monoclinic MgZn2Se3 (Cc, no. 9), (101) surface, MgZn2Se3 termination above MgZn2Se3, from the bulk band edges
functional: DFT-r2SCAN
surface ionisation energy: 6.08 eV

monoclinic Mo3PtS4Te4 (P2/m, no. 10)
functional: DFT (LDA)
remark: doubtful: it includes the strain energy of another functional's geometry
ΔEf: -0.36 eV per atom

trigonal KHgCrF6 (P-31c, no. 163)
functional: r2SCAN+U
magnitude of the Cr spin magnetic moment with spin-orbit coupling: 2.41 μ_B

cubic NbVMoRu (F-43m, no. 216)
functional: DFT-r2SCAN
first-neighbor distance r(Nb–Mo): 2.69 Å
first-neighbor distance r(Nb–Ru): 2.69 Å
first-neighbor distance r(V–Mo): 2.69 Å